r²SCAN+rVV10 predicts that Fm-3m ZrN(100) on F-43m GaP(110) (remark: this method failed a lab check: work of separation) has an interfacial work of separation of 1.37 J m-2.
r²SCAN0 gives yavapaiite-type BaGe(PO$_{4}$)$_{2}$ (C2/m) a calculated lowest direct bandgap of 8.14 eV, a ρ of 4.30 g/cm3 and a decomposition energy (negative if stable) of -44 meV/atom.
r²SCAN+rVV10 predicts that C$_{10}$H$_{22}$O$_{4}$ (P2$_{1}$/c) has an elastic stiffness C44 of 11.8 GPa, an elastic stiffness C55 of 9.8 GPa, an elastic stiffness C66 of 3.6 GPa, an elastic stiffness C15 of 3.4 GPa, an elastic stiffness C25 of -2.6 GPa and an elastic stiffness C35 of -2.2 GPa.
r2SCAN predicts that GdScO2 (R-3m) has a mean atoms-in-molecules (AIM) basin volume for Gd of 15.1 Å³, a mean atoms-in-molecules (AIM) basin volume for Sc of 24.1 Å³ and a mean atoms-in-molecules (AIM) basin volume for O of 15.2 Å³.